DFT results

According to DFT-HSE06, CsTi2OSe2 (space group P4/mmm) has a calculated Eg of 0.00 eV.

According to HSE12s, Hf₃NbO₈ (space group Cmmm, #65) (remark: doubtful: a missing or small moment may come from starting with too little spin, or none) has a calculated Eg of 0.00 eV.

At the DFT-r2SCAN level, YFe2SiC (space group Cmcm) shows a calculated Eg of 0.00 eV. Experiment gives YFe2SiC (Cmcm) a band gap of 0 eV (a metal, no gap).

At the DFT-r2SCAN level, TiNb₂Sn (space group Ama2, #40) shows a calculated Eg of 0.00 eV.